Sr<sub>2</sub>Ag<sub>2</sub>NiO<sub>2</sub>Se<sub>2</sub> in I4/mmm was studied in r2SCAN meta-GGA, where its quadrupole coupling size (O) equals 4.98 MHz, its highest NQR line (O) equals 1.47 MHz, its field gradient Vzz (Se) equals 16.8 ×10²¹ V/m² and its field gradient's asymmetry (Se) equals 0.00.
Within r2SCAN meta-GGA, V<sub>4</sub>AuGeN<sub>2</sub> in P-6m2 is found to have a quadrupole coupling size (N) of 0.055 MHz and a highest NQR line (N) of 0.041 MHz.
Na<sub>3</sub>Bi<sub>2</sub>SbTe<sub>6</sub> in C2/m was studied in r²SCAN+rVV10, where its quadrupole coupling size (Sb) equals 19.3 MHz and its highest NQR line (Sb) equals 5.74 MHz.
Within r²SCAN+rVV10, CaN2Cl2 in C2/m is found to have a quadrupole coupling size (N) of 5.66 MHz, a highest NQR line (N) of 4.25 MHz, a field gradient Vzz (Cl) of -1.80 ×10²¹ V/m², a field gradient's asymmetry (Cl) of 0.03, a quadrupole coupling size (Cl) of 3.56 MHz and a highest NQR line (Cl) of 1.78 MHz.
LiAcMgSe3 in P21/m was studied in r2SCAN meta-GGA, where its quadrupole coupling size (Mg) equals 2.91 MHz, its highest NQR line (Mg) equals 0.835 MHz, its field gradient Vzz (Ac) equals 14.1 ×10²¹ V/m² and its field gradient's asymmetry (Ac) equals 0.72.
Ni<sub>9</sub>Ga<sub>2</sub>As in P4/mmm was studied in r2SCAN meta-GGA, where its quadrupole coupling size (As) equals 16.5 MHz and its highest NQR line (As) equals 8.25 MHz.
Within r2SCAN meta-GGA, Rh<sub>3</sub>InAl<sub>2</sub> in P4/mmm is found to have a quadrupole coupling size (Al) of 0.310 MHz and a highest NQR line (Al) of 0.093 MHz.
Within r2SCAN meta-GGA, Hf2Pt2AlBi in I-42d is found to have a quadrupole coupling size (Al) of 0.767 MHz, a highest NQR line (Al) of 0.230 MHz, a field gradient Vzz (Bi) of 2.52 ×10²¹ V/m², a field gradient's asymmetry (Bi) of 0.00, a quadrupole coupling size (Bi) of 25.7 MHz and a highest NQR line (Bi) of 4.28 MHz.
Within r²SCAN+rVV10, C14H12CoN2O10 in P-1 is found to have a quadrupole coupling size (Co) of 171 MHz and a highest NQR line (Co) of 36.1 MHz.
Within r²SCAN+rVV10, Y<sub>6</sub>CoBi<sub>2</sub> in P-62m is found to have a quadrupole coupling size (Bi) of 62.0 MHz and a highest NQR line (Bi) of 10.3 MHz.
K<sub>2</sub>MnGeTe<sub>4</sub> in I-42m was studied in r²SCAN+rVV10, where its quadrupole coupling size (Mn) equals 14.3 MHz, its highest NQR line (Mn) equals 4.28 MHz, its field gradient Vzz (Ge) equals -0.039 ×10²¹ V/m², its field gradient's asymmetry (Ge) equals 0.10, its quadrupole coupling size (Ge) equals 0.184 MHz and its highest NQR line (Ge) equals 0.031 MHz.
Tl<sub>2</sub>Ba<sub>2</sub>AgO<sub>6</sub> in C2/m was studied in r2SCAN meta-GGA, where its quadrupole coupling size (Ba) equals 14.8 MHz and its highest NQR line (Ba) equals 7.81 MHz.
Within r²SCAN+rVV10, Ba<sub>2</sub>Ag<sub>2</sub>SbP in P-6m2 is found to have a quadrupole coupling size (Sb) of 125 MHz, a highest NQR line (Sb) of 37.5 MHz, a field gradient Vzz (P) of -6.02 ×10²¹ V/m² and a field gradient's asymmetry (P) of 0.00.
TiTaNiPd in P4mm was studied in r2SCAN meta-GGA, where its quadrupole coupling size (Ta) equals 900 MHz, its highest NQR line (Ta) equals 193 MHz, its field gradient Vzz (Ni) equals -4.86 ×10²¹ V/m², its field gradient's asymmetry (Ni) equals 0.00, its quadrupole coupling size (Ni) equals 19.1 MHz and its highest NQR line (Ni) equals 9.53 MHz.
K2MnF4 in I4/mmm was studied in r²SCAN+U, where its quadrupole coupling size (Mn) equals 7.37 MHz and its highest NQR line (Mn) equals 2.21 MHz.
Pd2NbGa in P4/mmm was studied in r2SCAN meta-GGA, where its quadrupole coupling size (Nb) equals 16.0 MHz, its highest NQR line (Nb) equals 2.66 MHz, its field gradient Vzz (Ga) equals -2.05 ×10²¹ V/m², its field gradient's asymmetry (Ga) equals 0.00, its quadrupole coupling size (Ga) equals 8.50 MHz and its highest NQR line (Ga) equals 4.25 MHz.